Simulation summary

r²SCAN run on Ag1 F6 Ir1 Zn1 (P-31c) finished: energy offset between the first and second valence bands = 0.00 eV